First-principles data

We ran r2SCAN+rVV10 on InAgGeTe4 in No. 82 and found that its isochoric specific heat at 298 K is 0.210 J/(g K).
We ran r2SCAN+rVV10 on GaAgTeSe in No. 24 and found that its isochoric specific heat at 298 K is 0.250 J/(g K).
We ran r2SCAN+rVV10 on Ca2InAlSe5 in Cmc21 and found that its isochoric specific heat at 298 K is 0.344 J/(g K).
When La2Hf2O5S2 in I4/mmm is calculated with r2SCAN, the isochoric specific heat at 298 K is 0.295 J/(g K).